- monoclinic C5H12BaCl2O11P2 (space group No. 12): r2SCAN+rVV10 shifted to the HSE06 gap direct absorption onset at α = 1 μm⁻¹ 6.36 eV, computed optical absorption onset relative to Eg 0.40 eV, direct absorption onset at α = 10 μm⁻¹ 7.25 eV, direct absorption coefficient at 589 nm 0.00 per μm, theoretical maximum power conversion efficiency of a 0.5 μm thick solar cell from direct absorption 0.0 %